crystal & symmetry & system & functional & remark & result \\
\hline
Bi2O6Se & Ccce, no. 68 & - & HSE06 hybrid DFT & - & calculated minimum direct energy gap 3.440 eV; median ħω of optical transitions 7.742 eV \\
Ga2LaPd2Y & P-3m1, no. 164 & - & r2SCAN meta-GGA & - & volume-specific absorption cross-section σ_abs/V of a small sphere in H₂O (400–700 nm) 26 μm²/μm³; volume-specific absorption cross-section σ_abs/V of a small sphere in H₂O (700–1350 nm) 5.8 μm²/μm³ \\
amorphous Zr0.61Ta0.33Nb0.06O2.195 & - & - & r2SCAN+rVV10 & a learned potential made the glass & density 6.31 g/cm^3 \\
Al2Cl8V & C2/c, no. 15 & - & r2SCAN+U+rVV10 & - & mean phonon frequency ⟨ω⟩ for Al atoms 361 1/cm; mean phonon frequency ⟨ω⟩ for V atoms 201 1/cm; mean phonon frequency ⟨ω⟩ for Cl atoms 184 1/cm \\
Hf2TiS4Se2 & P-3m1 & on the lattice of Hf2SnS4Se2 & r2SCAN+D3(BJ) & - & calculated band gap E_g 0.2 eV \\
KO2Y(0001) & R-3m, no. 166 & outermost layer a half layer of K, subsurface O & r2SCAN meta-GGA & The ionisation energy lies outside the usual range, so it may be wrong & E_surf 0.8 J/m² \\
LaPdPb & P-62m & - & r2SCAN meta-GGA & - & superconducting critical temperature T_c at μ* = 0.10 0.00 K; superconducting critical temperature T_c at μ* = 0.16 0.00 K \\
Na3MoO4Cl & P4/nmm & - & BLYP & - & enthalpy of formation -2.2 eV/atom \\
BaGa4In2 & Immm, no. 71 & - & r2SCAN meta-GGA & - & In quadrupolar coupling magnitude 297 MHz; In NQR frequency ν_NQR (highest line) 49.2 MHz \\
Zn2TeS & P-4m2 & electrons & r2SCAN+SOC & - & maximum power factor divided by relaxation time at 300 K 1.6 ×10¹⁰ W/(m K² s); maximum power factor divided by relaxation time at 600 K 4.4 ×10¹⁰ W/(m K² s); maximum power factor divided by relaxation time at 900 K 10 ×10¹⁰ W/(m K² s) \\
BaZn4Zr & P6/mmm, no. 191 & - & r2SCAN meta-GGA & - & Im ε_inter at ħω = 0.5 eV 45; Im ε_inter at ħω = 0.75 eV 24; Im ε_inter at ħω = 1 eV 17; Im ε_inter at ħω = 1.25 eV 19; Im ε_inter at ħω = 1.5 eV 18; Im ε_inter at ħω = 2 eV 20 \\
thiogallate-type cadmium aluminum selenide & - & - & PET-OMat-S (machine-learned potential) & - & lowest optical phonon frequency at Γ (imaginary shown as negative) 63.00 1/cm \\